We ran PBEsol on Sn₂CN₄ [Aea2, #41] and found that its average volume per atom is 19.0 Å^3/atom.
When Cu2ZnSiS2Te2 [C2] (-0.75% biaxial strain in the (001) plane) is calculated with r2SCAN+D4+SOC, the average volume per atom is 21.4 Å^3/atom.
When Li2PbPdCl8 [P-1] is calculated with r2SCAN+rVV10, the average volume per atom is 23.3 Å^3/atom.
When BaPbPCl [R3m, #160] is calculated with PBEsol, the average volume per atom is 31.2 Å^3/atom.